Calculated properties

| compound | space group | case | functional | remark | result |
|---|---|---|---|---|---|
| HfZn7 | #225 | - | PET-OMat-S (machine-learned potential) | without LO-TO splitting | top optical phonon 184 cm-1 |
| NaNpO6Pt | #163 | - | DFT (r2SCAN) | - | energy above hull 124 meV/atom; cohesive energy 4.95 eV/atom; density 7.43 g/cm³; formation energy with spin-orbit coupling -1.877 eV/atom |
| ordered Cd0.25Zn0.75S | #215 | - | DFT (r2SCAN) | signs depend on the cell's orientation | ions' part of the Pockels coefficient (r41) -0.68 pm/V |
| AuLi2NaO | #123 | - | SevenNet-l3i5+D3(BJ) (machine-learned potential) | - | energy of formation -1.05 eV/atom |
| BiCl6FrPb | #149 | - | r²SCAN+rVV10 | - | field gradient Vzz (Fr) -2.47 ×10²¹ V/m²; field gradient's asymmetry (Fr) 0.00; field gradient Vzz (Pb) 3.06 ×10²¹ V/m²; field gradient's asymmetry (Pb) 0.00; field gradient Vzz (Bi) -0.31 ×10²¹ V/m²; field gradient's asymmetry (Bi) 0.00 |
| Sc3BN | Cmcm | - | DFT (r2SCAN) | the magnetic order is undecided | largest atomic moment 0.17 μB; magnetisation 0.06 T; size of the spin polarisation at Fermi level 15 %; lead of parallel spins over the best other order 0.0 meV per magnetic atom |
| NaOs3Si3Y | #129 | - | DFT (r2SCAN) | - | shear modulus 62 GPa; Young's modulus 157 GPa |
| AlCu2Mo | #123 | - | SevenNet-l3i5 (machine-learned potential) | - | elastic constant C44 105.7 GPa; Poisson's ratio (Hill average) 0.318; longitudinal speed of sound in a polycrystal 5.437 km/s; transverse speed of sound in a polycrystal 2.808 km/s; elastic Debye temperature 391.6 K |
| B7Fe3O14 | #9 | - | r²SCAN+U | - | elastic constant (C11) 324 GPa; elastic constant (C12) 102 GPa; elastic constant (C13) 62.8 GPa; elastic constant (C22) 324 GPa; elastic constant (C23) 67.8 GPa; elastic constant (C33) 219 GPa |
| C4H4Br2O2 | #61 | - | r²SCAN+rVV10 | - | nearest neighbours (C–H) 1.09 Å; nearest neighbours (C–O) 1.21 Å; nearest neighbours (C–Br) 1.94 Å |
| K2SeI4 | I4/mmm | - | r²SCAN+SOC | - | volume 43.7 Å³/atom |
| Co2Gd3Zn | #123 | lattice fixed to that of Lu3Co2Zn | PET-OMat-S (machine-learned potential) | - | elastic constant C44 40.08 GPa; Poisson's ratio (Hill average) 0.323; longitudinal speed of sound in a polycrystal 3.934 km/s; transverse speed of sound in a polycrystal 2.010 km/s; elastic Debye temperature 252.3 K |
| ordered InSb0.125As0.875 | #216 | - | r²SCAN+rVV10 | - | states at Fermi level with spin-orbit coupling 0.00 per eV per atom |
| CoGe2Ni13 | #187 | - | DFT (r2SCAN) | - | lattice constant a 4.956 Å; lattice constant c 8.145 Å |
| lead(II) zirconate | #14 | electrons in the conduction band | HSE06 with spin–orbit coupling | - | Seebeck coefficient at 900 K (doping 1e+18 per cm³) -744 μV/K; Seebeck coefficient at 900 K (doping 1e+19 per cm³) -546 μV/K; Seebeck coefficient at 900 K (doping 1e+20 per cm³) -348 μV/K; Seebeck coefficient at 900 K (doping 1e+21 per cm³) -155 μV/K |
| LiTlCl4 | C2/m | - | r²SCAN+D4 | - | mean electron mass 0.54 m_e |
| Ge3Si | P-4m2 | Ge migration by the vacancy mechanism, path: the easiest | HSE06 on a learned potential's paths | - | migration barrier 0.36 eV |
| BaRh4S8 | #12 | - | DFT (r2SCAN) | - | field gradient Vzz (Ba) -19.5 ×10²¹ V/m²; field gradient's asymmetry (Ba) 0.91; quadrupole coupling size (Ba) 111 MHz; highest NQR line (Ba) 62.8 MHz |
| ClO3RbU | #11 | (001) slab, outermost layer Cl, subsurface RbO | DFT (r2SCAN) | - | surface energy 0.11 J/m2 |
| BaCuSn2 | #63 | - | DFT (r2SCAN) | - | interband ε2 (3 eV) 19; interband ε2 (5 eV) 6.2 |
| C7H7LiO4 | #14 | - | r²SCAN+rVV10 | - | theoretical least direct gap 3.45 eV |
| CH3N5 | P212121 | - | r²SCAN+rVV10 | - | mean Bader charge (C) 1.67 e; mean Bader charge (H) 0.51 e; mean Bader charge (N) -0.64 e |
| Ca2Au3Ga4 | Cmce | - | DFT (r2SCAN) | - | states at the Fermi level per eV per atom of its element (Ca 3d) 0.43; states at the Fermi level per eV per atom of its element (Au 5d) 0.098; states at the Fermi level per eV per atom of its element (Ga 4s) 0.062; states at the Fermi level per eV per atom of its element (Ga 4p) 0.46 |
| BaH3Sc3Sn3Sr2 | #155 | - | MS0 | doubtful: it includes the strain energy of another functional's geometry | energy of formation -0.57 eV/atom |
| Cu2In2SbSn | #115 | - | DFT (PBEsol) | - | lowest optical phonon at the zone centre (negative if imaginary) 60.50 cm⁻¹; resistivity from phonons at 300 K (in the basal plane) 10.27 μΩ cm; resistivity from phonons at 300 K (along c) 9.907 μΩ cm; electron-phonon coupling constant λ 0.377; electrons' mean free path at 300 K 12.39 nm |
| ZnAs2O4 | P42/mbc | (210) surface | DFT (r2SCAN) | - | surface energy 0.39 J/m2 |
| ZrNbC2 | P4/nmm | - | DFT (r2SCAN) | - | resistivity at 300 K of a square wire 8 nm wide in r2SCAN 37.8 μΩ cm |
| CrFe2Pt | I4/mmm | - | DFT (r2SCAN) | - | plasma frequency 5.16 eV; rms Fermi velocity 5.12 ×10⁵ m/s; resistivity times mean free path 10.4 ×10⁻¹⁶ Ω m²; lowest plasma frequency 4.95 eV; highest plasma frequency 5.57 eV; resistivity times mean free path along best axis 9.70 ×10⁻¹⁶ Ω m² |
| H-type La2Si2O7 | P-1 | +0.8% uniaxial strain along [010] | DFT (r2SCAN) | - | static permittivity 14.1 |
| AuBaInZn | #160 | - | PET-OMAD-S (machine-learned potential) | - | volume 26.9 Å³/atom |
| Hf3Te2(001) [I4/mmm] on top of Mg4Nb2O9(0001) [P-3c1] | - | - | r²SCAN+rVV10 | - | shortest distance across 3.03 Å; interface dipole -0.145 eV |
| LaCu2O4 | I41/a | - | PBEsol+DMFT | doubtful: the cells may differ in a second way, such as a distortion that only some of them made, so their differences needn't come from the stated change | largest lasting moment of a d shell in the paramagnet 0.311 μB; largest instantaneous moment of a d shell 0.864 μB |